Computed values

Calculations on zinc-site aluminum in alpha-zinc pyrovanadate (C2/c, #15) with HSE06 (remark: further charges may be stable) yield a charge-state transition level (1+/0) referenced to the VBM of 3.06 eV and a donor ionization energy (1+/0) of 0.98 eV. With r²SCAN, we obtain for Cd3BeO4 (Pmn21, #31) (300 K) a median mean free path Λ of thermal energy carriers of 32 nm, a median phonon group velocity (heat-carrying modes) of 1.9 km s⁻¹ and a τ_median of heat-conducting phonons of 15 ps.